Formula, Symmetry, System, Functional, Remark, Calculated band gap [eV]
Gd3Nb0.5Sb0.5O7, Cmcm, random alloy, HSE06, "The cell didn't keep the structure that is given, since the atoms of one kind of site moved 0.18 Å together, so its values are those of a distorted form", 4.62